Formula & Space group & Theory & Result \\
\hline
Tl₄Nb₂S₁₁ & #2 & SCAN & unit cell volume 896.2 Å³; number of atoms in the cell 34; volume per atom 26.36 Å³ \\
δ′-NbN & #194 & DFT (r2SCAN) & conventional cell volume 42.61 Å³; number of atoms in the cell 4 \\